Formula & Space group & Functional & Unit-cell volume (16 atoms) [Å³] \\
\hline
Be2Ge2PBiAs2 & C2 & PET-OMat-S (machine-learned potential) & 343.9 \\